First-principles data

DFT (r2SCAN) gives Au5Ni2Pd5 (space group C2/m) a formation energy relative to the convex hull of 56 meV atom⁻¹, a cohesive energy of 3.95 eV atom⁻¹, a DOS at EF of 0.63 per eV per atom, a bare linear specific-heat coefficient γb of 17.9 mJ/(mol K²), a mass per unit volume of 14.68 g/cc and a formation energy with SOC of -0.047 eV atom⁻¹.
DFT (r2SCAN) predicts that AuPd2Te3 (space group P-3m1) has a formation energy relative to the convex hull of 66 meV atom⁻¹, a cohesive energy of 3.30 eV atom⁻¹, a DOS at EF of 0.37 per eV per atom, a bare linear specific-heat coefficient γb of 5.16 mJ/(mol K²), a mass per unit volume of 9.28 g/cc and a formation energy with SOC of -0.212 eV atom⁻¹.
DFT (r2SCAN) predicts that Au6Ca2Ge (space group P-3m1) has a formation energy relative to the convex hull of 32 meV atom⁻¹, a cohesive energy of 3.72 eV atom⁻¹, a DOS at EF of 0.32 per eV per atom, a bare linear specific-heat coefficient γb of 6.84 mJ/(mol K²), a mass per unit volume of 12.01 g/cc and a formation energy with SOC of -0.537 eV atom⁻¹.
DFT (r2SCAN) predicts that SrPtCuGa2 (space group P4/nmm) has a formation energy relative to the convex hull of 17 meV atom⁻¹, a cohesive energy of 4.06 eV atom⁻¹, a DOS at EF of 0.43 per eV per atom, a bare linear specific-heat coefficient γb of 5.05 mJ/(mol K²), a mass per unit volume of 8.34 g/cc and a formation energy with SOC of -0.640 eV atom⁻¹.
DFT (r2SCAN) gives Ga2IrY2 (space group C2/m) a formation energy relative to the convex hull of 12 meV atom⁻¹, a cohesive energy of 5.07 eV atom⁻¹, a DOS at EF of 0.48 per eV per atom, a bare linear specific-heat coefficient γb of 5.70 mJ/(mol K²), a mass per unit volume of 8.02 g/cc and a formation energy with SOC of -0.860 eV atom⁻¹.
DFT (r2SCAN) predicts that Ti7GaN2 (space group Fm-3m) has a formation energy relative to the convex hull of 71 meV atom⁻¹, a cohesive energy of 5.47 eV atom⁻¹, a DOS at EF of 0.74 per eV per atom, a bare linear specific-heat coefficient γb of 17.4 mJ/(mol K²) and a mass per unit volume of 5.11 g/cc.
DFT (r2SCAN) gives La2Co3IrSi4 (space group P-4m2) a formation energy relative to the convex hull of 1 meV atom⁻¹, a cohesive energy of 5.55 eV atom⁻¹, a DOS at EF of 0.44 per eV per atom, a bare linear specific-heat coefficient γb of 10.3 mJ/(mol K²), a mass per unit volume of 7.62 g/cc and a formation energy with SOC of -0.769 eV atom⁻¹.
DFT (r2SCAN) predicts that SrCu2GaAl (space group Imm2) has a formation energy relative to the convex hull of 123 meV atom⁻¹, a cohesive energy of 3.45 eV atom⁻¹, a DOS at EF of 0.42 per eV per atom, a bare linear specific-heat coefficient γb of 4.95 mJ/(mol K²) and a mass per unit volume of 5.42 g/cc.
DFT (r2SCAN) predicts that Ge4LaPt4Y (space group P4mm) has a formation energy relative to the convex hull of 16 meV atom⁻¹, a cohesive energy of 5.61 eV atom⁻¹, a DOS at EF of 0.50 per eV per atom, a bare linear specific-heat coefficient γb of 11.9 mJ/(mol K²), a mass per unit volume of 11.37 g/cc and a formation energy with SOC of -0.965 eV atom⁻¹.
DFT (r2SCAN) predicts that Ca3Tl (space group Fm-3m) has a formation energy relative to the convex hull of 150 meV atom⁻¹, a cohesive energy of 2.29 eV atom⁻¹, a DOS at EF of 0.79 per eV per atom, a bare linear specific-heat coefficient γb of 7.44 mJ/(mol K²), a mass per unit volume of 4.13 g/cc and a formation energy with SOC of -0.226 eV atom⁻¹.
DFT (r2SCAN) predicts that Au4Sc3Si4 (space group Immm) has a formation energy relative to the convex hull of 51 meV atom⁻¹, a cohesive energy of 4.67 eV atom⁻¹, a DOS at EF of 0.22 per eV per atom, a bare linear specific-heat coefficient γb of 5.7 mJ/(mol K²), a mass per unit volume of 8.95 g/cc and a formation energy with SOC of -0.651 eV atom⁻¹.
DFT (r2SCAN) gives As2BaPd6 (space group P4/mmm) a formation energy relative to the convex hull of 76 meV atom⁻¹, a cohesive energy of 4.11 eV atom⁻¹, a DOS at EF of 0.65 per eV per atom, a bare linear specific-heat coefficient γb of 13.77 mJ/(mol K²) and a mass per unit volume of 8.96 g/cc.